Compound  Symmetry  Method  Result
MgZnS2  Pnma  r2SCAN+D3(BJ)  unit cell volume 313.3 Å³; number of formula units Z 4; volume per atom 19.58 Å³
W2La8Te4SeS  C2/m  PET-OMat-S (machine-learned potential)  cell volume V 1016 Å³; number of formula units Z 2
Li3Ga3SiTe4Se4  P2  r2SCAN+rVV10  unit cell volume 400.9 Å³; number of formula units Z 1
tetragonal perovskite TaSrO2N  -  r2SCAN meta-GGA  unit cell volume (Z = 4) 258.8 Å³
Ca2GaSi  Amm2  r2SCAN meta-GGA  conventional cell volume 200.3 Å³; number of formula units Z 2; volume per atom 25.03 Å³
Na2TeO3  Cc  r2SCAN+rVV10  conventional cell volume 348.0 Å³; number of formula units Z 4
Cs2CuCdBr6  I4/mmm  r2SCAN+U+rVV10  cell volume (Z = 2) 629.4 Å³; volume per atom 31.47 Å³
Fe4C2AsSe  P-6m2  DFT (PBEsol)  unit cell volume (8 atoms) 85.62 Å³; volume per atom 10.70 Å³
CdCoO2  R-3m  PET-OMat-S (machine-learned potential)  cell volume (hexagonal axes, Z = 3) 140.3 Å³; volume per atom 11.69 Å³
SnPdNi2  Fm-3m  r2SCAN meta-GGA  unit cell volume (Z = 4) 219.9 Å³
IrMnO4  Pnc2  r2SCAN+U  unit cell volume 119.8 Å³; number of formula units Z 2; volume per atom 9.980 Å³
AlAgS2  P3m1  CAM-B3LYP  unit-cell volume (Z = 1) 74.55 Å³
PdCo2Fe  P2/m  EAM (force field)  cell volume V (Z = 1) 49.40 Å³
MoMgF6  R-3  CHGNet 0.3.0 (machine-learned potential)  unit cell volume (hexagonal axes, 24 atoms) 349.0 Å³; volume per atom 14.54 Å³
NbTa3Hf2N6  P-6m2  DFT (PBEsol)  volume of the unit cell 128.7 Å³; number of atoms in the cell 12
RhTi  P4/mmm  PBE+D3  volume of the conventional unit cell (Z = 1) 28.86 Å³; volume per atom 14.43 Å³